## LiNO₂ in Imm2
DFT (r2SCAN) results
cell volume V: 79.47 Å³
number of formula units Z: 2

## Cs₂AsCl₅ in I4mm
DFT (PBEsol) results
cell volume V: 538.8 Å³
number of atoms in the cell: 16